* triclinic SrSe2O5 (space group P-1), free holes: HSE06 with spin–orbit coupling (remark: The holes are so heavy that they may hop rather than move in bands, which the calculation assumes) thermopower S with 1e+18 carriers/cm³ at room temperature 664 μV/K, thermopower S with 1e+19 carriers/cm³ at room temperature 466 μV/K, thermopower S with 1e+20 carriers/cm³ at room temperature 268 μV/K, thermopower S with 1e+21 carriers/cm³ at room temperature 82 μV/K
* orthorhombic BaNb2O6 (space group Pmma), free holes: HSE06 with spin–orbit coupling thermopower S with 1e+18 carriers/cm³ at room temperature 732 μV/K, thermopower S with 1e+19 carriers/cm³ at room temperature 533 μV/K, thermopower S with 1e+20 carriers/cm³ at room temperature 337 μV/K, thermopower S with 1e+21 carriers/cm³ at room temperature 149 μV/K